Calculated properties

1. Zn3SiSb2Te2 (P-4m2): r²SCANh conventional cell volume 223.4 Å³, number of formula units Z 1, volume per atom 27.92 Å³
2. rhombohedral FeBaO3 (R3m, No. 160): PBE+U cell volume (hexagonal axes, Z = 12) 811.2 Å³
3. triclinic C6H12Se2 (P-1, No. 2): HSE06+D3(BJ) unit cell volume (40 atoms) 416.3 Å³
4. tetragonal PrTlTe4 (P4/nbm, No. 125): r²SCAN unit cell volume (Z = 2) 423.7 Å³, volume per atom 35.31 Å³
5. rhombohedral ZnCd3Se2Te2 (R3m, No. 160): rVV10 unit-cell volume (hexagonal axes, 24 atoms) 757.7 Å³, volume per atom 31.57 Å³
6. SiGe (Cm): LDA volume of the unit cell 502.0 Å³, number of formula units Z 12
7. trigonal BeMg5P4 (P-3m1, No. 164): r²SCAN unit cell volume 363.8 Å³, number of formula units Z 2
8. cubic In4AsN3 (P-43m, No. 215): GFN1-xTB (tight binding) conventional cell volume 155.4 Å³, number of atoms in the cell 8
9. In2Al2N3As (Pm): r²SCAN volume of the unit cell 122.6 Å³, number of formula units Z 1
10. cubic Ru (elemental ruthenium) (Pm-3n, No. 223): PET-OMat-S (machine-learned potential) conventional cell volume (8 atoms) 113.5 Å³, volume per atom 14.19 Å³
11. rhombohedral BeCs4As2 (R-3m, No. 166): PBEsol unit cell volume (hexagonal axes) 864.6 Å³, number of formula units Z 3
12. tetragonal TiCsS2 (I-4m2, No. 119): HSE06 unit cell volume 228.2 Å³, number of atoms in the cell 8, volume per atom 28.52 Å³
13. orthorhombic GeSi2O6 (C222, No. 21): PET-OMat-S (machine-learned potential) volume of the unit cell (18 atoms) 268.0 Å³
14. cubic HgMg3Te4 (P-43m, No. 215): r²SCAN+D3(BJ) cell volume 268.3 Å³, number of atoms in the cell 8, volume per atom 33.53 Å³
15. LiHgOCl (Pmma): PBE unit cell volume (16 atoms) 303.7 Å³, volume per atom 18.98 Å³
16. tetragonal Cs2TeCl4Br2 (I4/mmm, No. 139): r²SCAN volume of the conventional unit cell 621.1 Å³, number of atoms in the cell 18
17. In2MnZnF6 (Fm-3m): r²SCAN+rVV10 volume of the conventional unit cell 572.6 Å³, number of atoms in the cell 40, volume per atom 14.32 Å³
18. hexagonal TiTaB4 (P6/mmm, No. 191): mBEEF unit cell volume 52.17 Å³, number of formula units Z 1
19. tetragonal SnY2MgN4 (I-42m, No. 121): PET-OMat-S (machine-learned potential) cell volume V (Z = 2) 263.7 Å³
20. tetragonal In3N2As (I-4m2, No. 119): HSE06 unit cell volume 228.9 Å³, number of atoms in the cell 12, volume per atom 19.08 Å³
21. rhombohedral Ag4SrAs2 (R-3m, No. 166): PBE cell volume V (hexagonal axes, Z = 3) 450.4 Å³
22. hexagonal HCdOCl (P63mc, No. 186): PBE volume of the conventional unit cell 128.8 Å³, number of formula units Z 2, volume per atom 16.10 Å³
23. cubic SnTi3 (Pm-3m, No. 221): PBE unit cell volume 72.75 Å³, number of atoms in the cell 4
24. triclinic CdCu2GeSe2S2 (P1, No. 1): vdW-DF-C09 volume of the conventional unit cell (8 atoms) 170.9 Å³
25. triclinic CoFeLa2O6 (P-1, No. 2): MACE-MPA-0 (machine-learned potential) conventional cell volume 123.5 Å³, number of formula units Z 1
26. UHf3C4 (I4/mmm): r²SCAN cell volume V (Z = 2) 211.5 Å³, volume per atom 13.22 Å³
27. triclinic Sm2SiO8Se (P-1, No. 2): r²SCAN+rVV10 unit cell volume 296.9 Å³, number of formula units Z 2
28. SiAs2Se4 (Cm): rev-vdW-DF2 unit cell volume (14 atoms) 313.3 Å³
29. cubic Au5Li (F-43m, No. 216): PBEsol volume of the conventional unit cell 442.1 Å³, number of atoms in the cell 24
30. Rb4Ge(P2Se6)2 (Pca21): r²SCAN+D4 cell volume (Z = 4) 2558 Å³
31. anduoite (ruthenium diarsenide): PBE conventional cell volume 103.0 Å³, number of atoms in the cell 6
32. triclinic C16H22Br6F2N2Si (P-1, No. 2): r²SCAN+rVV10 unit cell volume (49 atoms) 573.1 Å³, volume per atom 11.70 Å³